The (010) surface of Fr4Sr3CaBi4 (Pm) was studied in r2SCAN+rVV10, where its surface formation energy equals 0.48 J m-2. CuMnP2O7 (C2) was studied in r2SCAN+U, where its formation enthalpy equals -2.16 eV atom⁻¹. Within PBEsol, Ba2SrZr2SnO9 (P-3m1) is found to have a formation enthalpy of -3.07 eV atom⁻¹. NbPd4Pt (Cmmm) was studied in r2SCAN, where its bulk modulus K equals 206 GPa. BaPtZn2Ge (I4mm) was studied in r2SCAN, where its worst-axis ρ0λ equals 18.7 ×10⁻¹⁶ Ω m². Within HSE06, HgAs2(0001) (P-3m1) (As termination above As, from the bulk band edges) is found to have a surface ionisation energy of 4.75 eV. Within r2SCAN+rVV10, C24H26N4O14Zn (P-1) is found to have a formation enthalpy of -0.36 eV atom⁻¹. Within r2SCAN, La3MgIr (P-1) is found to have a volume per atom of 31.3 A^3/atom.